Calculated properties

MnF₅ [Pbcm, orthorhombic] | r2SCAN+U+rVV10 | spontaneous magnetization 0.31 T
Bi₃TcO₇ [P2₁, monoclinic] | r2SCAN | spontaneous magnetization 0.15 T | spin polarization ratio at the Fermi level 100 %
La₆PdGe₂ [P6̄2m, hexagonal] | r2SCAN | spontaneous magnetization 0.083 T | spin polarization ratio at the Fermi level 47 %
GaMo4Te4Se4 [F-43m] | r2SCAN | spontaneous magnetization 0.038 T